PBEsol predicts that CeTeH (P6₃/mmc, no. 194) has a transverse speed of sound in a polycrystal of 2.618 km/s and an elastic Debye temperature of 314.8 K.